DFT results

Mg3NF3 (space group Pm-3m, No. 221) by r²SCAN → constant-volume specific heat (Cv, 298 K) 0.963 J g⁻¹ K⁻¹
film of tetragonal ZnGeP2(110) on tetragonal ZnSiAs2(110) by r2SCAN+rVV10 → interfacial work of separation 1.97 J/m2, minimum atom–atom separation across the interface 2.26 angstrom, dipole at the interface 0.12 eV
ordered Ba1.5Ca0.5Zn (space group P4/mmm, No. 123) by r²SCAN → single-crystal elastic constant C11 33.9 GPa, single-crystal elastic constant C12 8.4 GPa, single-crystal elastic constant C13 10.5 GPa, single-crystal elastic constant C33 27.1 GPa, single-crystal elastic constant C44 12.4 GPa, single-crystal elastic constant C66 11.6 GPa
Ca2H2(CN2) (space group P-3m1, No. 164) by r²SCAN → energy above the ground-state hull 18 meV atom⁻¹, energy of cohesion 4.57 eV per atom, crystallographic density D_x 2.08 g/cc
NaW2SbO8 (space group P-1) by r2SCAN+rVV10 → net magnetization 0.00 μB per atom
Ta2NbRuN4 (space group Pmm2, No. 25) by r²SCAN → DOS within ~0.2 eV of E_F 0.414 states/eV per atom
Cd4BeS5 (space group I-4, No. 82) by r²SCAN → energy above the ground-state hull 25 meV atom⁻¹, energy of cohesion 3.15 eV per atom, crystallographic density D_x 4.54 g/cc
MgCd3S4 (space group P-43m) by HSE06 → cell length a 5.829 angstrom, crystallographic density D_x 4.107 g/cc, ⟨d_NN⟩ 2.492 angstrom, shortest center-to-vertex distance in the Mg coordination polyhedron 2.460 angstrom, maximum distance from Mg to its first-shell neighbors 2.460 angstrom
Rh4Pt8In (space group C2/m, No. 12) by r²SCAN → μ_0M 0.36 T, DOS spin polarization at E_F 3 %
Ta2FeRh9 (space group P4/mmm, No. 123) by r²SCAN → μ_0M 0.27 T, DOS spin polarization at E_F 12 %
FePt5 (space group C2/m, No. 12) by PET-OMat-S (machine-learned potential) → frequency of the lowest Γ-point optical mode (negative values denote imaginary frequencies) 70.27 cm^-1
GaAs/Ge(110) interface by HSE06 → VBO (GaAs relative to Ge) -0.56 eV, CBO (GaAs relative to Ge) 0.02 eV
Rb2TeSeS4 (space group P1, No. 1), +2.4% uniaxial deformation along [001] by mTASK → theoretical band-gap energy 2.06 eV
triclinic Mg2V2O7, +0.5% uniaxial deformation along [010] by r²SCAN → energy difference ΔE with respect to the unstrained lattice 0.126 meV atom⁻¹, axial stress under uniaxial loading (tensile positive) 0.512 GPa
MnAg4Au4 (space group I4/mmm, No. 139) by r2SCAN+SOC → orbital moment of Ag for c-axis magnetisation 0.002 μB, orbital moment of Au for c-axis magnetisation 0.009 μB, Ag orbital moment for magnetization along [110] 0.002 μB, Au orbital moment for magnetization along [110] 0.008 μB
NaAu(IO3)4 (space group P2_1/c, No. 14) by r²SCAN → energy above the ground-state hull 0.0 meV atom⁻¹, energy of cohesion 2.86 eV per atom, crystallographic density D_x 5.56 g/cc, SOC-corrected formation energy -0.430 eV per atom
ZnO (space group P6_3mc, No. 186) by r²SCAN → P_s 87.2 μC cm⁻², ferroelectric switching barrier (upper bound) 265 meV atom⁻¹, upper bound on the polar well depth 265 meV atom⁻¹, upper limit on the intrinsic ferroelectric switching field E_sw 114 MV/cm, E_nonpolar − E_polar 265 meV atom⁻¹
Nb8Co2RhSb4 (space group I-42m, No. 121) by r²SCAN → mean Bader charge on niobium atoms 0.75 e, mean Bader charge on cobalt atoms -1.00 e, mean Bader charge on rhodium atoms -0.66 e, mean Bader charge on antimony atoms -0.83 e
Li2ReCl6 (space group Pnnm, No. 58) by r²SCAN → energy above the ground-state hull 0.0 meV atom⁻¹, energy of cohesion 3.47 eV per atom, crystallographic density D_x 3.49 g/cc, SOC-corrected formation energy -1.414 eV per atom
GeZrO3 (space group R3m, No. 160) by MACE-MPA-0 (machine-learned potential) → volume 15.1 A^3/atom
CuZn2Ga (space group P4/mmm, No. 123) by r²SCAN → unscreened plasma energy of the conduction electrons 8.98 eV, minimum principal-axis bare plasma energy ħω_p,min 6.92 eV, lowest plasmon frequency 13.02 eV, −ε′/ε″ (633 nm) 0.71, solar absorptance α_s (opaque) 21 %, luminous transmittance of a 10 nm thick film 17 %
CrAu5 (space group Cmmm, No. 65) by BLYP → net magnetization 0.71 μB per atom
K4HgPu3O12 (space group Im-3m) by r²SCAN → energy above the ground-state hull 35 meV atom⁻¹, energy of cohesion 4.71 eV per atom, crystallographic density D_x 6.90 g/cc, SOC-corrected formation energy -2.391 eV per atom
MnNi3Co (space group I4mm, No. 107) by r²SCAN → ⟨d_NN⟩ 2.431 angstrom, cell length a 2.931 angstrom, length of lattice vector c 13.27 angstrom, mean Ni-site bond distance (CN = 8) 2.461 angstrom